When holes in the valence band of rhombohedral ordered Hg0.5Cd0.5O (space group No. 166) is calculated with HSE06 + SOC, the max. power factor/τ (T = 300 K) is 51 ×10¹⁰ W/(m K² s), the max. power factor/τ (T = 600 K) is 97 ×10¹⁰ W/(m K² s) and the max. power factor/τ (T = 900 K) is 130 ×10¹⁰ W/(m K² s).

When CB electrons in monoclinic CaMg3Si4O12 (space group No. 5) is calculated with r²SCAN + SOC, the max. power factor/τ (T = 300 K) is 2.8 ×10¹⁰ W/(m K² s), the max. power factor/τ (T = 600 K) is 7.8 ×10¹⁰ W/(m K² s) and the max. power factor/τ (T = 900 K) is 14 ×10¹⁰ W/(m K² s).

We ran HSE06 + SOC on electrons in Cu2HgSiTe3S (space group Cm) and found that its max. power factor/τ (T = 300 K) is 2.8 ×10¹⁰ W/(m K² s), its max. power factor/τ (T = 600 K) is 11 ×10¹⁰ W/(m K² s) and its max. power factor/τ (T = 900 K) is 23 ×10¹⁰ W/(m K² s).

When electrons in YScO3 (space group P63cm) is calculated with HSE06 + SOC, the max. power factor/τ (T = 300 K) is 19 ×10¹⁰ W/(m K² s), the max. power factor/τ (T = 600 K) is 38 ×10¹⁰ W/(m K² s) and the max. power factor/τ (T = 900 K) is 56 ×10¹⁰ W/(m K² s).

We ran r²SCAN + SOC on holes in the valence band of orthorhombic YCuS2 (space group No. 62) and found that its maximum S²σ/τ at 300 K for abs(S) ≥ 100 μV/K is 11 ×10¹⁰ W/(m K² s).

When CB electrons in monoclinic Li2In2GeS6 (space group No. 9) is calculated with r²SCAN + SOC, the max. power factor/τ (T = 300 K) is 2.7 ×10¹⁰ W/(m K² s), the max. power factor/τ (T = 600 K) is 7.6 ×10¹⁰ W/(m K² s) and the max. power factor/τ (T = 900 K) is 13 ×10¹⁰ W/(m K² s).

We ran r²SCAN + SOC on CB electrons in monoclinic In2Se5 (space group No. 9) and found that its maximum S²σ/τ at 300 K for abs(S) ≥ 100 μV/K is 2.5 ×10¹⁰ W/(m K² s), its maximum S²σ/τ at 600 K for abs(S) ≥ 100 μV/K is 8.2 ×10¹⁰ W/(m K² s) and its maximum S²σ/τ at 900 K for abs(S) ≥ 100 μV/K is 20 ×10¹⁰ W/(m K² s).

We ran r²SCAN + SOC on CB electrons in rhombohedral Mo2Sb2O11 (space group No. 166) and found that its maximum S²σ/τ at 300 K for abs(S) ≥ 100 μV/K is 6.2 ×10¹⁰ W/(m K² s).

We ran HSE06 + SOC on CB electrons in trigonal RhSeF (space group No. 156) and found that its maximum S²σ/τ at 300 K for abs(S) ≥ 100 μV/K is 5.6 ×10¹⁰ W/(m K² s).

When holes in the valence band of orthorhombic PbZrF6 (space group No. 67) is calculated with r²SCAN + SOC, the max. power factor/τ (T = 300 K) is 13 ×10¹⁰ W/(m K² s), the max. power factor/τ (T = 600 K) is 31 ×10¹⁰ W/(m K² s) and the max. power factor/τ (T = 900 K) is 41 ×10¹⁰ W/(m K² s).

When CB electrons in monoclinic Se2O5 (space group No. 14) is calculated with HSE06 + SOC, the max. power factor/τ (T = 300 K) is 24 ×10¹⁰ W/(m K² s), the max. power factor/τ (T = 600 K) is 49 ×10¹⁰ W/(m K² s) and the max. power factor/τ (T = 900 K) is 70 ×10¹⁰ W/(m K² s).

We ran HSE06 + SOC on holes in the valence band of rhombohedral ZrS2 (space group No. 166) and found that its max. power factor/τ (T = 300 K) is 14 ×10¹⁰ W/(m K² s), its max. power factor/τ (T = 600 K) is 34 ×10¹⁰ W/(m K² s) and its max. power factor/τ (T = 900 K) is 62 ×10¹⁰ W/(m K² s).

We ran HSE06 + SOC on CB electrons in orthorhombic Sr3Al2N4 (space group No. 52) and found that its max. power factor/τ (T = 300 K) is 2.4 ×10¹⁰ W/(m K² s), its max. power factor/τ (T = 600 K) is 6.5 ×10¹⁰ W/(m K² s) and its max. power factor/τ (T = 900 K) is 11 ×10¹⁰ W/(m K² s).

We ran r²SCAN + SOC on holes in the valence band of monoclinic Bi2WO6 (space group No. 12) and found that its max. power factor/τ (T = 300 K) is 10 ×10¹⁰ W/(m K² s), its max. power factor/τ (T = 600 K) is 18 ×10¹⁰ W/(m K² s) and its max. power factor/τ (T = 900 K) is 25 ×10¹⁰ W/(m K² s).

We ran r²SCAN + SOC on CB electrons in monoclinic HoWO4Cl (space group No. 12) and found that its max. power factor/τ (T = 300 K) is 4.8 ×10¹⁰ W/(m K² s), its max. power factor/τ (T = 600 K) is 11 ×10¹⁰ W/(m K² s) and its max. power factor/τ (T = 900 K) is 16 ×10¹⁰ W/(m K² s).

When CB electrons in orthorhombic SiS (space group No. 36) is calculated with HSE06 + SOC, the max. power factor/τ (T = 300 K) is 6.8 ×10¹⁰ W/(m K² s), the max. power factor/τ (T = 600 K) is 18 ×10¹⁰ W/(m K² s) and the max. power factor/τ (T = 900 K) is 30 ×10¹⁰ W/(m K² s).

When CB electrons in cubic Li2MgSi (space group No. 215) is calculated with HSE06 + SOC, the max. power factor/τ (T = 300 K) is 10 ×10¹⁰ W/(m K² s), the max. power factor/τ (T = 600 K) is 27 ×10¹⁰ W/(m K² s) and the max. power factor/τ (T = 900 K) is 48 ×10¹⁰ W/(m K² s).

We ran r²SCAN + SOC on CB electrons in rhombohedral ordered Ga0.5Al0.5Sb (space group No. 160) (remark: The undoped crystal's own electrons and holes change the coefficient by 10 μV/K or more up to 10¹⁸ per cm³ at 900 K, and the second set's often at heavier doping and lower temperature too. Those values hang on the gap, and on giving electrons and holes the same relaxation time. r2SCAN usually makes a gap too narrow. HSE06 gives these bands a gap of 0.81 eV) and found that its maximum S²σ/τ at 300 K for abs(S) ≥ 100 μV/K is 1.0 ×10¹⁰ W/(m K² s) and its maximum S²σ/τ at 600 K for abs(S) ≥ 100 μV/K is 27 ×10¹⁰ W/(m K² s).

We ran HSE06 + SOC on electrons in NaAlSe2 (space group I4/mcm) and found that its max. power factor/τ (T = 300 K) is 1.8 ×10¹⁰ W/(m K² s), its max. power factor/τ (T = 600 K) is 5.1 ×10¹⁰ W/(m K² s) and its max. power factor/τ (T = 900 K) is 9.4 ×10¹⁰ W/(m K² s).

When holes in the valence band of B1 ZnO is calculated with r²SCAN + SOC, the max. power factor/τ (T = 300 K) is 120 ×10¹⁰ W/(m K² s), the max. power factor/τ (T = 600 K) is 210 ×10¹⁰ W/(m K² s) and the max. power factor/τ (T = 900 K) is 260 ×10¹⁰ W/(m K² s).

We ran r²SCAN + SOC on holes in the valence band of orthorhombic Cu2SiSe3 (space group No. 36) (remark: The undoped crystal's own electrons and holes change the coefficient by 10 μV/K or more up to 10¹⁸ per cm³ at 900 K, and the second set's often at heavier doping and lower temperature too. Those values hang on the gap, and on giving electrons and holes the same relaxation time. r2SCAN usually makes a gap too narrow. HSE06 gives these bands a gap of 1.68 eV) and found that its max. power factor/τ (T = 300 K) is 11 ×10¹⁰ W/(m K² s), its max. power factor/τ (T = 600 K) is 31 ×10¹⁰ W/(m K² s) and its max. power factor/τ (T = 900 K) is 48 ×10¹⁰ W/(m K² s).

When CB electrons in monoclinic Ag2CdSiTe2Se2 (space group No. 5) is calculated with r²SCAN + SOC (remark: The undoped crystal's own electrons and holes change the coefficient by 10 μV/K or more up to 10¹⁸ per cm³ at 900 K, and the second set's often at heavier doping and lower temperature too. Those values hang on the gap, and on giving electrons and holes the same relaxation time. r2SCAN usually makes a gap too narrow. HSE06 gives these bands a gap of 1.18 eV), the max. power factor/τ (T = 300 K) is 1.9 ×10¹⁰ W/(m K² s), the max. power factor/τ (T = 600 K) is 8.6 ×10¹⁰ W/(m K² s) and the max. power factor/τ (T = 900 K) is 20 ×10¹⁰ W/(m K² s).

We ran HSE06 + SOC on CB electrons in cubic Hf3SiO8 (space group No. 215) and found that its max. power factor/τ (T = 300 K) is 11 ×10¹⁰ W/(m K² s), its max. power factor/τ (T = 600 K) is 27 ×10¹⁰ W/(m K² s) and its max. power factor/τ (T = 900 K) is 36 ×10¹⁰ W/(m K² s).

We ran r²SCAN + SOC on holes in the valence band of orthorhombic LiZnPO4·H2O (space group No. 33) (remark: The holes are so heavy that they may hop rather than move in bands, which the calculation assumes) and found that its max. power factor/τ (T = 300 K) is 7.2 ×10¹⁰ W/(m K² s), its max. power factor/τ (T = 600 K) is 6.6 ×10¹⁰ W/(m K² s) and its max. power factor/τ (T = 900 K) is 6.7 ×10¹⁰ W/(m K² s).